First-principles data

Formula, Space group, Method, Calculated VBM–CBM gap [eV]
tetragonal F6 Mg1 Pb2, I4/mmm, PBE0, 6.83
orthorhombic Cl1 K2 Nb1 O3, Aem2, HSE06, 3.44